[r2SCAN+rVV10] GaPSe3S in P1, No. 1: effective mass of electrons = 0.73 m0
[r²SCAN] Co3IrSi2 in Pmc2_1, No. 26: distance between the nearest cobalt and silicon atoms = 2.24 Å, distance between the nearest iridium and silicon atoms = 2.41 Å